DFT results

GaAs$_{1-x}$Sb$_{x}$ (x = 0.9375)/Al$_{0.8125}$Ga$_{0.1875}$As$_{0.4375}$Sb$_{0.5625}$ heterostructure on GaSb(001) / HSE06 with spin–orbit coupling / electron barrier from GaAs$_{0.0625}$Sb$_{0.9375}$ into Al$_{0.8125}$Ga$_{0.1875}$As$_{0.4375}$Sb$_{0.5625}$: 0.252 eV / hole barrier from GaAs$_{0.0625}$Sb$_{0.9375}$ into Al$_{0.8125}$Ga$_{0.1875}$As$_{0.4375}$Sb$_{0.5625}$: 0.483 eV / calculated bandgap of GaAs$_{0.0625}$Sb$_{0.9375}$: 0.500 eV / calculated bandgap of Al$_{0.8125}$Ga$_{0.1875}$As$_{0.4375}$Sb$_{0.5625}$: 1.24 eV
PbTiO$_{3}$/K$_{x}$Ag$_{1-x}$NbO$_{3}$ (x = 0.5) heterostructure on PbTiO$_{3}$(001) / a dielectric-dependent hybrid with spin–orbit coupling (remark: this method failed a lab check: barrier for electrons) / electron barrier from PbTiO$_{3}$ into K$_{0.5}$Ag$_{0.5}$NbO$_{3}$: -0.417 eV
MgSe/Hg$_{0.625}$Cd$_{0.375}$S$_{0.75}$Se$_{0.25}$ heterostructure on GaSb(001) / HSE06 with spin–orbit coupling / electron barrier from MgSe into Hg$_{0.625}$Cd$_{0.375}$S$_{0.75}$Se$_{0.25}$: -1.944 eV / hole barrier from MgSe into Hg$_{0.625}$Cd$_{0.375}$S$_{0.75}$Se$_{0.25}$: -0.781 eV / calculated bandgap of MgSe: 3.363 eV / calculated bandgap of Hg$_{0.625}$Cd$_{0.375}$S$_{0.75}$Se$_{0.25}$: 0.638 eV
Zn$_{x}$Cd$_{1-x}$Se (x = 0.6875)/Zn$_{x}$Mg$_{1-x}$Se (x = 0.8125) heterostructure on Zn$_{0.75}$Cd$_{0.25}$Se(001) / HSE06 with spin–orbit coupling / electron barrier from Zn$_{0.6875}$Cd$_{0.3125}$Se into Zn$_{0.8125}$Mg$_{0.1875}$Se: 0.362 eV / hole barrier from Zn$_{0.6875}$Cd$_{0.3125}$Se into Zn$_{0.8125}$Mg$_{0.1875}$Se: 0.148 eV / calculated bandgap of Zn$_{0.6875}$Cd$_{0.3125}$Se: 1.91 eV / calculated bandgap of Zn$_{0.8125}$Mg$_{0.1875}$Se: 2.42 eV
Si$_{1-x}$Ge$_{x}$ (x = 0.53125)/Si$_{1-x}$Ge$_{x}$ (x = 0.125) heterostructure on Si(110) / HSE06 with spin–orbit coupling / electron barrier from Si$_{0.46875}$Ge$_{0.53125}$ into Si$_{0.875}$Ge$_{0.125}$: -0.082 eV / hole barrier from Si$_{0.46875}$Ge$_{0.53125}$ into Si$_{0.875}$Ge$_{0.125}$: 0.434 eV / calculated bandgap of Si$_{0.46875}$Ge$_{0.53125}$: 0.663 eV / calculated bandgap of Si$_{0.875}$Ge$_{0.125}$: 1.016 eV
β-Al$_{1.25}$In$_{0.25}$Ga$_{0.5}$O$_{3}$/β-AlGaO$_{3}$ heterostructure on β-Ga$_{2}$O$_{3}$(001) / a dielectric-dependent hybrid with spin–orbit coupling / electron barrier from β-Al$_{1.25}$In$_{0.25}$Ga$_{0.5}$O$_{3}$ into β-AlGaO$_{3}$: 0.226 eV / calculated bandgap of β-Al$_{1.25}$In$_{0.25}$Ga$_{0.5}$O$_{3}$: 5.923 eV / calculated bandgap of β-AlGaO$_{3}$: 6.044 eV
Al$_{x}$Ga$_{1-x}$P (x = 0.6875)/Al$_{x}$Ga$_{1-x}$P (x = 0.3125) heterostructure on GaP(001) / HSE06 with spin–orbit coupling / electron barrier from Al$_{0.6875}$Ga$_{0.3125}$P into Al$_{0.3125}$Ga$_{0.6875}$P: 0.232 eV / hole barrier from Al$_{0.6875}$Ga$_{0.3125}$P into Al$_{0.3125}$Ga$_{0.6875}$P: -0.216 eV / calculated bandgap of Al$_{0.6875}$Ga$_{0.3125}$P: 2.203 eV / calculated bandgap of Al$_{0.3125}$Ga$_{0.6875}$P: 2.218 eV
AlAs/GaAs heterostructure on GaAs(110) / HSE06 with spin–orbit coupling / electron barrier from AlAs into GaAs: -0.082 eV / hole barrier from AlAs into GaAs: -0.582 eV / calculated bandgap of AlAs: 1.969 eV / calculated bandgap of GaAs: 1.304 eV [lab value: the interface of GaAs with AlAs: conduction band offset 0.29 eV (AlAs's edge is the higher, 300 K), valence band offset 0.45 eV (in size)]
Al$_{0.0625}$Ga$_{0.9375}$As$_{0.5625}$Sb$_{0.4375}$/AlAs heterostructure on In$_{0.375}$Al$_{0.625}$As(001) / HSE06 with spin–orbit coupling / electron barrier from Al$_{0.0625}$Ga$_{0.9375}$As$_{0.5625}$Sb$_{0.4375}$ into AlAs: 0.0443 eV / hole barrier from Al$_{0.0625}$Ga$_{0.9375}$As$_{0.5625}$Sb$_{0.4375}$ into AlAs: 0.849 eV / calculated bandgap of Al$_{0.0625}$Ga$_{0.9375}$As$_{0.5625}$Sb$_{0.4375}$: 0.845 eV / calculated bandgap of AlAs: 1.74 eV
In$_{0.9375}$Al$_{0.0625}$As$_{0.9375}$Sb$_{0.0625}$/In$_{0.6875}$Al$_{0.3125}$As$_{0.75}$Sb$_{0.25}$ heterostructure on GaSb(001) / HSE06 with spin–orbit coupling / electron barrier from In$_{0.9375}$Al$_{0.0625}$As$_{0.9375}$Sb$_{0.0625}$ into In$_{0.6875}$Al$_{0.3125}$As$_{0.75}$Sb$_{0.25}$: 0.372 eV / hole barrier from In$_{0.9375}$Al$_{0.0625}$As$_{0.9375}$Sb$_{0.0625}$ into In$_{0.6875}$Al$_{0.3125}$As$_{0.75}$Sb$_{0.25}$: -0.0653 eV / calculated bandgap of In$_{0.9375}$Al$_{0.0625}$As$_{0.9375}$Sb$_{0.0625}$: 0.298 eV / calculated bandgap of In$_{0.6875}$Al$_{0.3125}$As$_{0.75}$Sb$_{0.25}$: 0.605 eV
SrHf$_{x}$Ti$_{1-x}$O$_{3}$ (x = 0.75)/BaZrO$_{3}$ heterostructure on LaInO$_{3}$(001) / a dielectric-dependent hybrid with spin–orbit coupling (remark: this method failed a lab check: barrier for electrons) / electron barrier from SrHf$_{0.75}$Ti$_{0.25}$O$_{3}$ into BaZrO$_{3}$: 0.396 eV
GaAs$_{1-x}$Sb$_{x}$ (x = 0.25)/In$_{x}$Ga$_{1-x}$As (x = 0.3125) heterostructure on InP(001) / HSE06 with spin–orbit coupling / electron barrier from GaAs$_{0.75}$Sb$_{0.25}$ into In$_{0.3125}$Ga$_{0.6875}$As: -0.240 eV / hole barrier from GaAs$_{0.75}$Sb$_{0.25}$ into In$_{0.3125}$Ga$_{0.6875}$As: 0.229 eV / calculated bandgap of GaAs$_{0.75}$Sb$_{0.25}$: 0.600 eV / calculated bandgap of In$_{0.3125}$Ga$_{0.6875}$As: 0.589 eV
Zn$_{x}$Cd$_{1-x}$Se (x = 0.5625)/MgSe heterostructure on CdS$_{0.75}$Se$_{0.25}$(001) / HSE06 with spin–orbit coupling / electron barrier from Zn$_{0.5625}$Cd$_{0.4375}$Se into MgSe: 0.901 eV / hole barrier from Zn$_{0.5625}$Cd$_{0.4375}$Se into MgSe: 0.893 eV / calculated bandgap of Zn$_{0.5625}$Cd$_{0.4375}$Se: 1.737 eV / calculated bandgap of MgSe: 3.532 eV
Al0.4375Ga0.5625Sb/AlSb on InAs(001) / HSE06 with spin–orbit coupling / electron barrier from Al$_{0.4375}$Ga$_{0.5625}$Sb into AlSb: 0.048 eV / hole barrier from Al$_{0.4375}$Ga$_{0.5625}$Sb into AlSb: 0.258 eV / calculated bandgap of Al$_{0.4375}$Ga$_{0.5625}$Sb: 1.113 eV / calculated bandgap of AlSb: 1.419 eV
β-Al0.75In0.25GaO3/β-AlGaO3 on β-Ga2O3(010) / a dielectric-dependent hybrid with spin–orbit coupling / electron barrier from β-Al$_{0.75}$In$_{0.25}$GaO$_{3}$ into β-AlGaO$_{3}$: 0.549 eV / calculated bandgap of β-Al$_{0.75}$In$_{0.25}$GaO$_{3}$: 5.541 eV / calculated bandgap of β-AlGaO$_{3}$: 6.116 eV
GaAs$_{1-x}$Sb$_{x}$ (x = 0.125)/MgS heterostructure on GaAs(110) / HSE06 with spin–orbit coupling (remark: this method failed a lab check: barrier for electrons) / electron barrier from GaAs$_{0.875}$Sb$_{0.125}$ into MgS: 0.550 eV
MgS/ZnS$_{0.6875}$Se$_{0.0625}$Te$_{0.25}$ heterostructure on GaAs(001) / HSE06 with spin–orbit coupling / electron barrier from MgS into ZnS$_{0.6875}$Se$_{0.0625}$Te$_{0.25}$: -0.418 eV / hole barrier from MgS into ZnS$_{0.6875}$Se$_{0.0625}$Te$_{0.25}$: -1.873 eV / calculated bandgap of MgS: 4.534 eV / calculated bandgap of ZnS$_{0.6875}$Se$_{0.0625}$Te$_{0.25}$: 2.244 eV
In$_{x}$Al$_{1-x}$As (x = 0.8125)/MgS$_{1-x}$Te$_{x}$ (x = 0.25) heterostructure on InP(110) / HSE06 with spin–orbit coupling (remark: this method failed a lab check: barrier for electrons) / electron barrier from In$_{0.8125}$Al$_{0.1875}$As into MgS$_{0.75}$Te$_{0.25}$: 0.879 eV
In$_{0.4375}$Al$_{0.5625}$As$_{0.875}$P$_{0.125}$/Al$_{0.5625}$Ga$_{0.4375}$As$_{0.6875}$P$_{0.3125}$ heterostructure on GaAs(001) / HSE06 with spin–orbit coupling / electron barrier from In$_{0.4375}$Al$_{0.5625}$As$_{0.875}$P$_{0.125}$ into Al$_{0.5625}$Ga$_{0.4375}$As$_{0.6875}$P$_{0.3125}$: -0.060 eV / hole barrier from In$_{0.4375}$Al$_{0.5625}$As$_{0.875}$P$_{0.125}$ into Al$_{0.5625}$Ga$_{0.4375}$As$_{0.6875}$P$_{0.3125}$: 0.183 eV / calculated bandgap of In$_{0.4375}$Al$_{0.5625}$As$_{0.875}$P$_{0.125}$: 1.767 eV / calculated bandgap of Al$_{0.5625}$Ga$_{0.4375}$As$_{0.6875}$P$_{0.3125}$: 1.890 eV
CdTe/Hg$_{x}$Mg$_{1-x}$Te (x = 0.4375) heterostructure on CdTe(001) / HSE06 with spin–orbit coupling / electron barrier from CdTe into Hg$_{0.4375}$Mg$_{0.5625}$Te: -0.0738 eV / hole barrier from CdTe into Hg$_{0.4375}$Mg$_{0.5625}$Te: 0.111 eV / calculated bandgap of CdTe: 1.27 eV / calculated bandgap of Hg$_{0.4375}$Mg$_{0.5625}$Te: 1.30 eV
Al$_{x}$Ga$_{1-x}$P (x = 0.25)/AlP heterostructure on Al$_{0.25}$Ga$_{0.75}$P(001) / HSE06 with spin–orbit coupling / electron barrier from Al$_{0.25}$Ga$_{0.75}$P into AlP: -0.471 eV / hole barrier from Al$_{0.25}$Ga$_{0.75}$P into AlP: 0.447 eV / calculated bandgap of Al$_{0.25}$Ga$_{0.75}$P: 2.239 eV / calculated bandgap of AlP: 2.216 eV
Ba$_{x}$Pb$_{1-x}$HfO$_{3}$ (x = 0.5)/Sr$_{x}$Pb$_{1-x}$HfO$_{3}$ (x = 0.5) heterostructure on Sr$_{0.5}$Pb$_{0.5}$HfO$_{3}$(001) / a dielectric-dependent hybrid with spin–orbit coupling (remark: this method failed a lab check: barrier for electrons) / electron barrier from Ba$_{0.5}$Pb$_{0.5}$HfO$_{3}$ into Sr$_{0.5}$Pb$_{0.5}$HfO$_{3}$: 0.184 eV
In0.1875Ga0.8125P/GaAs on GaAs(110) / HSE06 with spin–orbit coupling / electron barrier from In$_{0.1875}$Ga$_{0.8125}$P into GaAs: -0.222 eV / hole barrier from In$_{0.1875}$Ga$_{0.8125}$P into GaAs: -0.384 eV / calculated bandgap of In$_{0.1875}$Ga$_{0.8125}$P: 1.911 eV / calculated bandgap of GaAs: 1.304 eV
AlAs0.375Sb0.625/In0.6875Al0.1875Ga0.125As on GaAs0.1875Sb0.8125(001) / HSE06 with spin–orbit coupling / electron barrier from AlAs$_{0.375}$Sb$_{0.625}$ into In$_{0.6875}$Al$_{0.1875}$Ga$_{0.125}$As: -0.886 eV / hole barrier from AlAs$_{0.375}$Sb$_{0.625}$ into In$_{0.6875}$Al$_{0.1875}$Ga$_{0.125}$As: 0.108 eV / calculated bandgap of AlAs$_{0.375}$Sb$_{0.625}$: 1.433 eV / calculated bandgap of In$_{0.6875}$Al$_{0.1875}$Ga$_{0.125}$As: 0.656 eV